Computed values

Task: estimate the r²SCAN+rVV10 result for C6H18B10O2 (#2).
Answer: ratio of bulk modulus to shear modulus 1.64, longitudinal sound velocity vL 4.04 km/s, sound velocity vT (shear mode) 2.34 km/s, average sound velocity 2.60 km/s, Debye characteristic temperature 380 K and minimum lattice thermal conductivity κ_min 1.2 W m⁻¹ K⁻¹

Q: What does r²SCAN+U give for CuFe2(P2O7)2 (#14)?
A: The ratio of bulk modulus to shear modulus is 1.41, the longitudinal sound velocity vL is 6.13 km/s, the sound velocity vT (shear mode) is 3.70 km/s, the average sound velocity is 4.09 km/s, the Debye characteristic temperature is 521 K and the minimum lattice thermal conductivity κ_min is 1.4 W m⁻¹ K⁻¹.

Q: What does r2SCAN meta-GGA give for TiNiGa (#194) (remark: metallic, and in good metals electrons carry most of the heat)?
A: The ratio of bulk modulus to shear modulus is 2.11, the longitudinal sound velocity vL is 5.93 km/s, the sound velocity vT (shear mode) is 3.19 km/s, the average sound velocity is 3.56 km/s, the Debye characteristic temperature is 445 K and the minimum lattice thermal conductivity κ_min is 1.2 W m⁻¹ K⁻¹.

Q: What does r2SCAN meta-GGA give for CaRh2CuB (#123) (remark: metallic, and in good metals electrons carry most of the heat)?
A: The ratio of bulk modulus to shear modulus is 2.45, the longitudinal sound velocity vL is 5.54 km/s, the sound velocity vT (shear mode) is 2.85 km/s, the average sound velocity is 3.19 km/s, the Debye characteristic temperature is 392 K and the minimum lattice thermal conductivity κ_min is 1.1 W m⁻¹ K⁻¹.

Q: What does r²SCAN+U give for Cu2CoO4 (#227)?
A: The ratio of bulk modulus to shear modulus is 2.81, the longitudinal sound velocity vL is 6.80 km/s, the sound velocity vT (shear mode) is 3.34 km/s, the average sound velocity is 3.75 km/s, the Debye characteristic temperature is 518 K and the minimum lattice thermal conductivity κ_min is 1.6 W m⁻¹ K⁻¹.

Q: What does r²SCAN+rVV10 give for C16H30Al2N2O2 (#2)?
A: The ratio of bulk modulus to shear modulus is 1.93, the longitudinal sound velocity vL is 3.96 km/s, the sound velocity vT (shear mode) is 2.19 km/s, the average sound velocity is 2.44 km/s, the Debye characteristic temperature is 357 K and the minimum lattice thermal conductivity κ_min is 1.1 W m⁻¹ K⁻¹.

Task: estimate the r2SCAN meta-GGA result for ZrCuAl (Imma) (remark: metallic, and in good metals electrons carry most of the heat).
Answer: ratio of bulk modulus to shear modulus 1.56, longitudinal sound velocity vL 6.17 km/s, sound velocity vT (shear mode) 3.63 km/s, average sound velocity 4.02 km/s, Debye characteristic temperature 473 K and minimum lattice thermal conductivity κ_min 1.2 W m⁻¹ K⁻¹

Q: What does r2SCAN meta-GGA give for Ba3In2O5Te (#123)?
A: The ratio of bulk modulus to shear modulus is 1.91, the longitudinal sound velocity vL is 4.49 km/s, the sound velocity vT (shear mode) is 2.49 km/s, the average sound velocity is 2.77 km/s, the Debye characteristic temperature is 305 K and the minimum lattice thermal conductivity κ_min is 0.72 W m⁻¹ K⁻¹.

Task: estimate the r²SCAN+rVV10 result for Sr2YInTe5 (#36).
Answer: ratio of bulk modulus to shear modulus 1.84, longitudinal sound velocity vL 3.31 km/s, sound velocity vT (shear mode) 1.86 km/s, average sound velocity 2.07 km/s, Debye characteristic temperature 190 K and minimum lattice thermal conductivity κ_min 0.37 W m⁻¹ K⁻¹

Q: What does r2SCAN meta-GGA give for Ca3Rh(CN)3 (#176)?
A: The ratio of bulk modulus to shear modulus is 2.81, the longitudinal sound velocity vL is 5.78 km/s, the sound velocity vT (shear mode) is 2.84 km/s, the average sound velocity is 3.19 km/s, the Debye characteristic temperature is 376 K and the minimum lattice thermal conductivity κ_min is 1.0 W m⁻¹ K⁻¹.

Q: What does r2SCAN meta-GGA give for Sc4Pd2AgGa (#166) (remark: metallic, and in good metals electrons carry most of the heat)?
A: The ratio of bulk modulus to shear modulus is 2.76, the longitudinal sound velocity vL is 4.92 km/s, the sound velocity vT (shear mode) is 2.43 km/s, the average sound velocity is 2.73 km/s, the Debye characteristic temperature is 307 K and the minimum lattice thermal conductivity κ_min is 0.77 W m⁻¹ K⁻¹.

Q: What does r²SCAN+rVV10 give for Hf(BH4)4 (#215)?
A: The ratio of bulk modulus to shear modulus is 1.59, the longitudinal sound velocity vL is 2.69 km/s, the sound velocity vT (shear mode) is 1.58 km/s, the average sound velocity is 1.75 km/s, the Debye characteristic temperature is 250 K and the minimum lattice thermal conductivity κ_min is 0.75 W m⁻¹ K⁻¹.

Task: estimate the r2SCAN meta-GGA result for SrNiRhSn2 (P4/nmm) (remark: metallic, and in good metals electrons carry most of the heat).
Answer: ratio of bulk modulus to shear modulus 2.16, longitudinal sound velocity vL 4.35 km/s, sound velocity vT (shear mode) 2.33 km/s, average sound velocity 2.60 km/s, Debye characteristic temperature 279 K and minimum lattice thermal conductivity κ_min 0.65 W m⁻¹ K⁻¹

Task: estimate the r2SCAN meta-GGA result for MgZn2S3 (#44).
Answer: ratio of bulk modulus to shear modulus 2.45, longitudinal sound velocity vL 5.71 km/s, sound velocity vT (shear mode) 2.94 km/s, average sound velocity 3.29 km/s, Debye characteristic temperature 357 K and minimum lattice thermal conductivity κ_min 0.86 W m⁻¹ K⁻¹

Task: estimate the r2SCAN meta-GGA result for Ag2PdF6 (#162).
Answer: ratio of bulk modulus to shear modulus 6.97, longitudinal sound velocity vL 4.01 km/s, sound velocity vT (shear mode) 1.39 km/s, Debye characteristic temperature 194 K and minimum lattice thermal conductivity κ_min 0.64 W m⁻¹ K⁻¹

Q: What does r2SCAN meta-GGA give for Y8MgNi2Al (#44) (remark: metallic, and in good metals electrons carry most of the heat)?
A: The ratio of bulk modulus to shear modulus is 2.33, the longitudinal sound velocity vL is 4.34 km/s, the sound velocity vT (shear mode) is 2.27 km/s, the average sound velocity is 2.54 km/s, the Debye characteristic temperature is 255 K and the minimum lattice thermal conductivity κ_min is 0.56 W m⁻¹ K⁻¹.

Task: estimate the r2SCAN meta-GGA result for V4Si2N (#55) (remark: metallic, and in good metals electrons carry most of the heat).
Answer: ratio of bulk modulus to shear modulus 1.58, longitudinal sound velocity vL 8.48 km/s, sound velocity vT (shear mode) 4.97 km/s, average sound velocity 5.51 km/s, Debye characteristic temperature 717 K and minimum lattice thermal conductivity κ_min 2.0 W m⁻¹ K⁻¹

Task: estimate the r2SCAN meta-GGA result for Li23Sr6 (#225) (remark: metallic, and in good metals electrons carry most of the heat).
Answer: ratio of bulk modulus to shear modulus 2.06, longitudinal sound velocity vL 4.00 km/s, sound velocity vT (shear mode) 2.17 km/s, average sound velocity 2.42 km/s, Debye characteristic temperature 235 K and minimum lattice thermal conductivity κ_min 0.49 W m⁻¹ K⁻¹

Task: estimate the r2SCAN meta-GGA result for Nb14VGa (#123) (remark: metallic, and in good metals electrons carry most of the heat).
Answer: ratio of bulk modulus to shear modulus 5.15, longitudinal sound velocity vL 4.99 km/s, sound velocity vT (shear mode) 1.96 km/s, average sound velocity 2.22 km/s, Debye characteristic temperature 254 K and minimum lattice thermal conductivity κ_min 0.73 W m⁻¹ K⁻¹

Task: estimate the r2SCAN meta-GGA result for Sc6C2Bi3 (I4/mmm) (remark: metallic, and in good metals electrons carry most of the heat).
Answer: ratio of bulk modulus to shear modulus 1.71, longitudinal sound velocity vL 4.61 km/s, sound velocity vT (shear mode) 2.64 km/s, average sound velocity 2.94 km/s, Debye characteristic temperature 313 K and minimum lattice thermal conductivity κ_min 0.71 W m⁻¹ K⁻¹

Q: What does r2SCAN meta-GGA give for LaScZnGa (#216) (remark: metallic, and in good metals electrons carry most of the heat)?
A: The ratio of bulk modulus to shear modulus is 1.72, the longitudinal sound velocity vL is 4.46 km/s, the sound velocity vT (shear mode) is 2.55 km/s, the average sound velocity is 2.83 km/s, the Debye characteristic temperature is 298 K and the minimum lattice thermal conductivity κ_min is 0.66 W m⁻¹ K⁻¹.

Task: estimate the r2SCAN meta-GGA result for stannite copper manganese tin selenide (#121).
Answer: ratio of bulk modulus to shear modulus 2.80, longitudinal sound velocity vL 4.07 km/s, sound velocity vT (shear mode) 2.00 km/s, average sound velocity 2.25 km/s, Debye characteristic temperature 233 K and minimum lattice thermal conductivity κ_min 0.54 W m⁻¹ K⁻¹

Q: What does r2SCAN meta-GGA give for TaPd4Cu3 (#139) (remark: metallic, and in good metals electrons carry most of the heat)?
A: The ratio of bulk modulus to shear modulus is 2.78, the longitudinal sound velocity vL is 4.79 km/s, the sound velocity vT (shear mode) is 2.36 km/s, the average sound velocity is 2.65 km/s, the Debye characteristic temperature is 328 K and the minimum lattice thermal conductivity κ_min is 0.91 W m⁻¹ K⁻¹.

Task: estimate the r2SCAN meta-GGA result for LaIr2SnP (#129) (remark: metallic, and in good metals electrons carry most of the heat).
Answer: ratio of bulk modulus to shear modulus 2.39, longitudinal sound velocity vL 4.55 km/s, sound velocity vT (shear mode) 2.36 km/s, average sound velocity 2.64 km/s, Debye characteristic temperature 291 K and minimum lattice thermal conductivity κ_min 0.71 W m⁻¹ K⁻¹

Task: estimate the r2SCAN meta-GGA result for Zr4Fe2In5 (#10) (remark: metallic, and in good metals electrons carry most of the heat).
Answer: ratio of bulk modulus to shear modulus 1.70, longitudinal sound velocity vL 4.67 km/s, sound velocity vT (shear mode) 2.68 km/s, average sound velocity 2.98 km/s, Debye characteristic temperature 323 K and minimum lattice thermal conductivity κ_min 0.74 W m⁻¹ K⁻¹

Task: estimate the r²SCAN+U result for SrNiF4 (Cmc21).
Answer: ratio of bulk modulus to shear modulus 2.49, longitudinal sound velocity vL 5.07 km/s, sound velocity vT (shear mode) 2.59 km/s, average sound velocity 2.90 km/s, Debye characteristic temperature 364 K and minimum lattice thermal conductivity κ_min 1.0 W m⁻¹ K⁻¹

Q: What does r2SCAN meta-GGA give for Sb3O4F (#14)?
A: The ratio of bulk modulus to shear modulus is 1.40, the longitudinal sound velocity vL is 2.97 km/s, the sound velocity vT (shear mode) is 1.79 km/s, the average sound velocity is 1.98 km/s, the Debye characteristic temperature is 228 K and the minimum lattice thermal conductivity κ_min is 0.54 W m⁻¹ K⁻¹.

Q: What does r2SCAN meta-GGA give for SrPd2Ga2 (I4/mmm) (remark: metallic, and in good metals electrons carry most of the heat)?
A: The ratio of bulk modulus to shear modulus is 4.35, the longitudinal sound velocity vL is 3.83 km/s, the sound velocity vT (shear mode) is 1.61 km/s, the average sound velocity is 1.82 km/s, the Debye characteristic temperature is 198 K and the minimum lattice thermal conductivity κ_min is 0.53 W m⁻¹ K⁻¹.

Q: What does r2SCAN meta-GGA give for CaY4Se5 (#166) (remark: metallic, and in good metals electrons carry most of the heat)?
A: The ratio of bulk modulus to shear modulus is 2.07, the longitudinal sound velocity vL is 4.76 km/s, the sound velocity vT (shear mode) is 2.58 km/s, the average sound velocity is 2.88 km/s, the Debye characteristic temperature is 296 K and the minimum lattice thermal conductivity κ_min is 0.66 W m⁻¹ K⁻¹.

Q: What does r²SCAN+rVV10 give for ScAgBi2 (#129) (remark: metallic, and in good metals electrons carry most of the heat)?
A: The ratio of bulk modulus to shear modulus is 3.03, the longitudinal sound velocity vL is 3.20 km/s, the sound velocity vT (shear mode) is 1.53 km/s, the average sound velocity is 1.72 km/s, the Debye characteristic temperature is 177 K and the minimum lattice thermal conductivity κ_min is 0.42 W m⁻¹ K⁻¹.

Q: What does r2SCAN meta-GGA give for LaVO4 (lanthanum vanadate) (#125)?
A: The ratio of bulk modulus to shear modulus is 2.41, the longitudinal sound velocity vL is 6.21 km/s, the sound velocity vT (shear mode) is 3.21 km/s, the average sound velocity is 3.59 km/s, the Debye characteristic temperature is 451 K and the minimum lattice thermal conductivity κ_min is 1.2 W m⁻¹ K⁻¹.

Q: What does r2SCAN meta-GGA give for Ca2SnO4 (Imma)?
A: The ratio of bulk modulus to shear modulus is 2.84, the longitudinal sound velocity vL is 6.29 km/s, the sound velocity vT (shear mode) is 3.08 km/s, the average sound velocity is 3.46 km/s, the Debye characteristic temperature is 421 K and the minimum lattice thermal conductivity κ_min is 1.2 W m⁻¹ K⁻¹.